DFT results

| Crystal | Symmetry | Theory | Volume after relaxation with a machine-learning interatomic potential instead of DFT [Å^3/atom] | MLFF formation energy E$_{form}$ of the MLFF-optimised structure without DFT re-optimisation [eV per atom] | ML-potential decomposition energy (negative if stable, structure relaxed by the potential and not by DFT) [meV atom⁻¹] |
|---|---|---|---|---|---|
| Fe$_{2}$GeN | P6$_{3}$/mmc | a learned potential, on a structure that the potential relaxed and DFT didn't | 10.59 | 0.080 | 186 |